GGA-PBEsol run on NaAlSe2 in I4/mcm finished: formation enthalpy = -1.01 eV/atom